Computed values

Y₅ScIn₆ (Immm); r²SCAN; average volume per atom 25.8 Å^3/atom